{"formula": "B2NAs", "sg": "P-4m2", "case": "under uniaxial strain of +0.8% in the [001] direction", "xc": "HSE06", "a [Å]": 2.966, "c [Å]": 4.301, "crystallographic density Dx [g/cc]": 4.850, "average nearest-neighbor distance [Å]": 1.774, "distance from nitrogen to the closest atom in its first coordination shell [Å]": 1.706, "maximum first-shell N–neighbour separation r_max [Å]": 1.706}
{"formula": "Co4PdSe8", "sg": "I-4m2", "case": "Zn substituting for Co, 1 in 8", "xc": "r2SCAN", "a [Å]": 7.101, "c [Å]": 10.06, "avg. dopant–NN distance (6 neighbors) [Å]": 2.577, "relative change in volume per atom [%]": 2.169}
{"formula": "Ga4CdSb4Se", "sg": "R3m", "case": "biaxial ε∥ = +0.8%, (0001) plane", "xc": "HSE06", "a [Å]": 4.372, "c [Å]": 53.05, "crystallographic density Dx [g/cc]": 5.432, "average nearest-neighbor distance [Å]": 2.628, "distance from gallium to the closest atom in its first coordination shell [Å]": 2.449, "maximum first-shell Ga–neighbour separation r_max [Å]": 2.669}
{"formula": "SrPtH4", "sg": "Immm", "xc": "HSE06", "a [Å]": 4.240, "b-axis length [Å]": 4.961, "c [Å]": 7.090, "crystallographic density Dx [g/cc]": 6.385, "average nearest-neighbor distance [Å]": 1.812, "distance from strontium to the closest atom in its first coordination shell [Å]": 2.683}
{"formula": "W3NbS3Se5", "sg": "P3m1", "xc": "r2SCAN+rVV10", "a [Å]": 3.294, "c [Å]": 25.52}
{"formula": "MgZn6S6Se", "sg": "R3m", "case": "+2% biaxial strain in the (0001) plane", "xc": "r2SCAN", "a [Å]": 3.939, "c [Å]": 65.52, "crystallographic density Dx [g/cc]": 3.892, "average nearest-neighbor distance [Å]": 2.357, "distance from sulfur to the closest atom in its first coordination shell [Å]": 2.332, "maximum first-shell S–neighbour separation r_max [Å]": 2.452}
{"formula": "cubic Laves phase Rh2La", "case": "cobalt substitutional on rhodium, 1 in every 16 substituted", "xc": "r2SCAN", "a [Å]": 7.628, "avg. dopant–NN distance (6 neighbors) [Å]": 2.614, "relative change in volume per atom [%]": -0.941}
{"formula": "AuBa2P", "sg": "Fm-3m", "case": "biaxial ε∥ = +1.5%, (111) plane", "xc": "r2SCAN", "a [Å]": 7.930, "crystallographic density Dx [g/cc]": 6.698, "average nearest-neighbor distance [Å]": 3.370, "distance from barium to the closest atom in its first coordination shell [Å]": 3.367, "maximum first-shell Ba–neighbour separation r_max [Å]": 3.456, "out-of-plane strain ε⊥ for the (111) orientation [%]": -1.187}